YInP2O8 [I-4m2, no. 119]; PET-OMAD-S (machine-learned potential); α_V/3 (300 K): 5.665 ppm/K; CTE perpendicular to c at room temperature: 5.462 ppm/K; linear thermal expansion coefficient parallel to the c axis at room temperature: 6.071 ppm/K; Grüneisen coefficient at a temperature of 300 K: 0.925; isobaric heat capacity at room temperature: 204.5 J/(mol K); entropy S at T = 298.15 K: 199.6 J/(mol K)
SrAu2Al3 [C2/m, no. 12]; DFT (r2SCAN); hull distance: 75 meV/atom; atomisation energy per atom: 3.79 eV per atom; electronic DOS g(E_F): 0.43 per eV per atom; unrenormalised electronic heat capacity coefficient: 6.12 mJ/(mol K²); density ρ: 7.28 g/cm3; SOC-corrected formation energy: -0.592 eV per atom
HfRhGe [P-62m, no. 189], (10-10) face, d_slab = 5.7 Å; PBEsol+DMFT; electronic specific heat coefficient C_el/T: 5.628 mJ/(mol K²)
NbV2S3 [R32, no. 155]; DFT (PBEsol); α_V/3 (300 K): 7.970 ppm/K; Grüneisen coefficient at a temperature of 300 K: 1.681; isobaric heat capacity at room temperature: 132.30 J/(mol K); entropy S at T = 298.15 K: 128.34 J/(mol K)
IrRh2In4, (10-11) film, about 8 Å thick (on the ordered crystal's own axes); PBEsol+DMFT; electronic specific heat coefficient C_el/T: 10.017 mJ/(mol K²)
L21 Ru2MnSn; DFT (r2SCAN); hull distance: 0.0 meV/atom; atomisation energy per atom: 4.99 eV per atom; electronic DOS g(E_F): 0.61 per eV per atom; unrenormalised electronic heat capacity coefficient: 5.76 mJ/(mol K²); density ρ: 10.44 g/cm3; SOC-corrected formation energy: -0.217 eV per atom
La6FeBi2 [P-62m], on the lattice of Y6FeBi2; PBEsol+DMFT; electronic specific heat coefficient C_el/T: 40.941 mJ/(mol K²)
NiAs-type CoSb [P63/mmc]; DFT (r2SCAN); heat capacity at 50 K and constant volume: 13.6 J/(mol K); heat capacity at 100 K and constant volume: 32.0 J/(mol K); heat capacity at 200 K and constant volume: 44.2 J/(mol K); heat capacity at 298 K and constant volume: 47.2 J/(mol K); heat capacity at 600 K and constant volume: 49.2 J/(mol K); heat capacity at 1000 K and constant volume: 49.6 J/(mol K); vs measured: heat capacity 51.2 J/(mol K) (290 to 373 K)
Cu3GaTe4 [R3m, no. 160]; r²SCAN+rVV10; hull distance: 52 meV/atom; atomisation energy per atom: 3.32 eV per atom; electronic DOS g(E_F): 0.53 per eV per atom; unrenormalised electronic heat capacity coefficient: 10.00 mJ/(mol K²); density ρ: 6.22 g/cm3; SOC-corrected formation energy: -0.140 eV per atom
YCo3 [R-3m, no. 166]; DFT (r2SCAN); hull distance: 53 meV/atom; atomisation energy per atom: 4.65 eV per atom; electronic DOS g(E_F): 0.61 per eV per atom; unrenormalised electronic heat capacity coefficient: 5.80 mJ/(mol K²); density ρ: 6.61 g/cm3
ZrFe4Au [F-43m], -1.5% biaxial strain in the (001) plane, other dimensions held; PBEsol+DMFT; electronic specific heat coefficient C_el/T: 176.94 mJ/(mol K²)
Sr2ZnGa2 [C2/m, no. 12]; DFT (r2SCAN); hull distance: 31 meV/atom; atomisation energy per atom: 2.57 eV per atom; electronic DOS g(E_F): 0.58 per eV per atom; unrenormalised electronic heat capacity coefficient: 6.80 mJ/(mol K²); density ρ: 4.81 g/cm3
Mg2B [R-3m, no. 166]; DFT (r2SCAN); hull distance: 20 meV/atom; atomisation energy per atom: 3.27 eV per atom; electronic DOS g(E_F): 0.28 per eV per atom; unrenormalised electronic heat capacity coefficient: 2.01 mJ/(mol K²); density ρ: 2.08 g/cm3
Ca7SnGe2N2 [Cmmm, no. 65]; DFT (r2SCAN); hull distance: 13 meV/atom; atomisation energy per atom: 3.81 eV per atom; electronic DOS g(E_F): 0.19 per eV per atom; unrenormalised electronic heat capacity coefficient: 5.5 mJ/(mol K²); density ρ: 3.47 g/cm3; SOC-corrected formation energy: -0.879 eV per atom
ZrPtP [P-6m2]; DFT (r2SCAN); hull distance: 61 meV/atom; atomisation energy per atom: 6.14 eV per atom; electronic DOS g(E_F): 0.57 per eV per atom; unrenormalised electronic heat capacity coefficient: 4.05 mJ/(mol K²); density ρ: 10.33 g/cm3; SOC-corrected formation energy: -1.214 eV per atom
TiFe6Al [P4/mmm, no. 123]; DFT (r2SCAN); hull distance: 69 meV/atom; atomisation energy per atom: 4.64 eV per atom; electronic DOS g(E_F): 0.43 per eV per atom; unrenormalised electronic heat capacity coefficient: 8.08 mJ/(mol K²); density ρ: 6.88 g/cm3